Computed values

We ran DFT-HSE06 on Co9FeO20 [P-1] and found that its sizes of the largest moments within atomic spheres (Fe) is 3.35 μB, its sizes of the largest moments within atomic spheres (Co) is 1.04 μB and its sizes of the largest moments within atomic spheres (O) is 0.12 μB.
We ran DFT-HSE06 on PuFeBaO6 [No. 163] and found that its sizes of the largest moments within atomic spheres (Fe) is 4.01 μB and its sizes of the largest moments within atomic spheres (Pu) is 1.30 μB.
When Ce2Na5F12 [No. 12] is calculated with DFT-HSE06, the sizes of the largest moments within atomic spheres (Ce) is 0.47 μB.
We ran DFT-HSE06 on MnPa6Br15 [Im-3m] and found that its sizes of the largest moments within atomic spheres (Pa) is 1.02 μB and its sizes of the largest moments within atomic spheres (Mn) is 0.91 μB.
We ran DFT-HSE06 on CrAgNaCl6 [No. 5] and found that its sizes of the largest moments within atomic spheres (Cr) is 2.73 μB, its sizes of the largest moments within atomic spheres (Ag) is 0.42 μB and its sizes of the largest moments within atomic spheres (Cl) is 0.13 μB.
When PuRhMnO6 [No. 15] is calculated with DFT-HSE06, the sizes of the largest moments within atomic spheres (Mn) is 3.37 μB, the sizes of the largest moments within atomic spheres (Pu) is 2.40 μB and the sizes of the largest moments within atomic spheres (O) is 0.16 μB.
We ran DFT-HSE06 on Ni6Mg2C [No. 123] and found that its sizes of the largest moments within atomic spheres (Ni) is 0.68 μB.
When AmCe4O9 [No. 44] is calculated with DFT-HSE06, the sizes of the largest moments within atomic spheres (Am) is 5.36 μB and the sizes of the largest moments within atomic spheres (Ce) is 0.52 μB.
We ran DFT-HSE06 on Y6TcO12 [R-3] and found that its sizes of the largest moments within atomic spheres (Tc) is 0.57 μB.
When LiU2O6 [Pnn2] is calculated with DFT-HSE06, the sizes of the largest moments within atomic spheres (U) is 0.89 μB.
When Ni2SrRb3F9 [No. 164] is calculated with DFT-HSE06, the sizes of the largest moments within atomic spheres (Ni) is 1.75 μB.
We ran DFT-HSE06 on C9H18Cu2N7 [No. 2] and found that its sizes of the largest moments within atomic spheres (Cu) is 0.70 μB.